Calculated properties

When LaZnGe$_{2}$ [No. 11] is calculated with r²SCAN, the total spin moment per formula unit is 0.00 μB.

We ran r²SCAN on Ba$_{2}$TaO$_{3}$(BO$_{3}$) [No. 11] and found that its total magnetic moment is 0.00 μB/formula unit.

When Nb$_{2}$InB$_{3}$ [No. 63] is calculated with r²SCAN, the magnetic moment is 0.00 μB/formula unit.

When SmCd2Ga2 [Imma] is calculated with r²SCAN (remark: 4f moments left out), the magnetic moment is 0.00 μB per formula unit.

When Fe$_{3}$Al$_{2}$Si$_{3}$ [No. 2] is calculated with r²SCAN, the total spin moment is 0.00 μB/formula unit.

When Cs$_{3}$PrN$_{2}$ [No. 63] is calculated with r²SCAN (remark: 4f moments left out; the magnetic order is undecided), the net magnetic moment is 0.68 μB per formula unit.

When TaWO$_{5}$ [No. 32] is calculated with r2SCAN+U, the total magnetic moment is 0.00 μB/formula unit.

We ran r²SCAN on UBe [No. 63] and found that its net moment per formula unit is 0.00 μB.

When Pd$_{2}$CdGa [No. 123] is calculated with r²SCAN, the magnetic moment per formula unit is 0.00 μB.

We ran r2SCAN+rVV10 on CsSbAs2O6 [P-3m1] and found that its total magnetic moment is 0.00 μB per formula unit.

When Ho5Ni3Be [C2/m] is calculated with r²SCAN (remark: 4f moments left out), the magnetic moment per formula unit is 0.50 μB.

When MnFeCoGe [F-43m] is calculated with r²SCAN, the total spin moment is 4.03 μB per formula unit.

We ran HSE06 on Co4Pd3Pt2 [C2/m] (remark: another spin order may be lower) and found that its total spin moment is 10.00 μB per formula unit.

When ZrFe$_{6}$Ge$_{6}$ [No. 191] is calculated with PBE (remark: other calculations of this phase find no net moment), the total spin moment per formula unit is 11.20 μB.

When TiW3MoC5 [R3m] is calculated with r²SCAN, the magnetic moment is 0.00 μB/formula unit.

We ran r²SCAN on CaTiAsTe [R3m] (remark: the magnetic order is undecided) and found that its net moment is 0.00 μB/formula unit.

We ran r²SCAN on Mn$_{2}$Fe$_{7}$Si$_{3}$ [No. 2] and found that its magnetic moment per formula unit is 22.66 μB.

We ran r²SCAN on HfNbAg [No. 129] and found that its magnetic moment is 0.00 μB per formula unit.

We ran LDA on caesium magnesium bromide [No. 194] and found that its total magnetic moment is 0.00 μB per formula unit.

When Rh3Cu [P4/nmm] is calculated with r²SCAN, the total magnetic moment is 0.00 μB per formula unit.

We ran r²SCAN on CoPtCu$_{2}$ [No. 119] (remark: doubtful: the run may have ended in a false, metastable or unconverged electronic or spin state; another spin order may be lower) and found that its magnetic moment is 2.38 μB per formula unit.

We ran r2SCAN+D4 on MoTeSe [P-3m1] and found that its magnetic moment is 0.00 μB/formula unit.

We ran r²SCAN on Mn$_{3}$NiSi [No. 8] and found that its total spin moment is 3.31 μB per formula unit.

We ran r2SCAN+rVV10 on zirconium diantimonide [No. 129] and found that its magnetic moment per formula unit is 0.00 μB.